Simulation summary

Task: estimate the r²SCAN+U result for cubic Sr$_2$TaMoO$_6$ [Fm$\bar{3}$m].
Answer: mean Bader basin volume (Sr) 16.7 Å³, mean Bader basin volume (Ta) 8.7 Å³, mean Bader basin volume (Mo) 11.4 Å³ and mean Bader basin volume (O) 13.2 Å³

Q: What does DFT-r2SCAN give for LaRhAs2 [R-3m]?
A: The mean Bader basin volume (La) is 21.4 Å³, the mean Bader basin volume (Rh) is 18.2 Å³ and the mean Bader basin volume (As) is 21.5 Å³.